Computed values

According to MACE-MPA-0 (machine-learned potential), Pb5STe4 (Imm2) has a conventional cell volume of 684.9 Å³ and a number of formula units Z of 2.
At the r2SCAN+U level, cubic Ba₄Cu₃SnO₉ (Pm-3n) shows a conventional cell volume of 509.7 Å³ and a number of formula units Z of 2.
According to DFT-PBEsol, SnSi3 (R-3m) has a unit cell volume (hexagonal axes, 24 atoms) of 559.0 Å³.
At the DFT-r2SCAN level, orthorhombic Hf₂Cr₄Si₅ (Ibam) shows a unit cell volume (Z = 4) of 602.8 Å³.
At the PET-MAD-S 1.6 (machine-learned potential) level, cubic AgCuPdSn (F-43m) shows a unit cell volume of 260.1 Å³, a number of formula units Z of 4 and a volume per atom of 16.26 Å³.
At the LAK level, cubic Cs₂NiF₆ (Fm-3m) shows a volume of the unit cell of 692.9 Å³ and a number of atoms in the cell of 36.
At the DFT-r2SCAN level, BaSr2In6O12 (P-6) shows a unit cell volume (Z = 1) of 286.7 Å³ and a volume per atom of 13.65 Å³.
At the DFT-r2SCAN level, MgScGe2 (P4/mmm) shows a unit-cell volume of 73.73 Å³ and a number of formula units Z of 1.